Simulation summary

We ran SevenNet-l3i5 (machine-learned potential) on Ba2LaNbO6 (Fm-3m) and found that its conventional cell volume is 676.4 Å³ and its number of atoms in the cell is 40.

We ran PBEsol on ZnKCsSe₂ (P4̄m2, #115) and found that its conventional cell volume is 155.6 Å³ and its number of formula units Z is 1.

We ran r2SCAN on TiLa₂MgO₆ (P4/mmm, #123) and found that its conventional cell volume (10 atoms) is 119.8 Å³.

We ran r2SCAN+rVV10 on HgLi₄P₂ (R3̄m, #166) and found that its conventional cell volume (hexagonal axes, Z = 3) is 394.4 Å³ and its volume per atom is 18.78 Å³.

We ran SevenNet-0+D3(BJ) (machine-learned potential) on Zn₂Mg₂SiGeO₈ (Cm, #8) and found that its conventional cell volume is 319.4 Å³, its number of formula units Z is 2 and its volume per atom is 11.41 Å³.

When I-Cu2WS4 (I-42m) is calculated with rev-vdW-DF2, the conventional cell volume is 296.2 Å³, the number of formula units Z is 2 and the volume per atom is 21.16 Å³.

When α-UO₃ (P3̄m1, #164) is calculated with r2SCAN+D4, the conventional cell volume is 50.84 Å³ and the number of formula units Z is 1.

When Ge(CH₅PO₃N₂)₃(HPO₃)(NH₂)₂ (P1, #1) is calculated with HSE06+D3, the conventional cell volume is 467.5 Å³ and the number of atoms in the cell is 48.